Calculations on AuIn2 (Fm-3m) with rev-vdW-DF2 yield a calculated E_gap of 0.00 eV. Experimentally, AuIn2 (Fm-3m) has a band gap of 0 eV (a metal, no gap).

Calculations on ordered LaBiO2I1.5Br0.5 (#107) with rev-vdW-DF2 yield a calculated E_gap of 1.71 eV.

With r2SCAN, we obtain for Sr3Ga4Sn4 (#71) a calculated E_gap of 0.00 eV.

Calculations on Cs3As (#185) (geometry optimized at the r²SCAN+rVV10 level) with HSE06 with spin-orbit coupling yield a calculated E_gap of 0.65 eV.

Calculations on a statistically disordered mixed crystal of CdGeP1.5As0.5 (#122) with HSE06 yield a calculated E_gap of 1.41 eV.

With rev-vdW-DF2, we obtain for Fe3Pt (#10) (same cell size and shape as Fe3Ni) a calculated E_gap of 0.00 eV.

With r2SCAN, we obtain for Ba8AgIn2 (#12) a calculated E_gap of 0.00 eV.

Calculations on the (100) surface of Cd5SSe4 (I-4m2) (8.5 Å film) with PBEsol yield a calculated E_gap of 1.38 eV.

Calculations on WAs (#109) (same cell size and shape as WP) with rMS-RPBEl yield a calculated E_gap of 0.00 eV.

With HSE06, we obtain for GdI4 (#12) a calculated E_gap of 2.67 eV.

With LDA, we obtain for rutile TiO2 (110) (13.0 Å thick) a calculated E_gap of 2.02 eV. Measurements on bulk TiO2 (rutile, P42/mnm) find a band gap of 3.0 eV.

With SG4, we obtain for Nb3Pd4 (I4/mmm) a calculated E_gap of 0.00 eV.

Calculations on ordered In0.5Al0.5P0.5Sb0.5 (#160) (-1.2% strain applied along the [1-100] axis) with PBEsol0 yield a calculated E_gap of 0.72 eV.

With r2SCAN, we obtain for Y3PtCu3 (#44) a calculated E_gap of 0.00 eV.

Calculations on CsAgO2 (#15) with AM05 yield a calculated E_gap of 1.23 eV.

With PBEsol, we obtain for the (100) surface of RhAsS (Pmn21) (9.1 Å film) a calculated E_gap of 0.00 eV. Experiment gives bulk RhAsS (phase not stated) a band gap of 1.2 eV.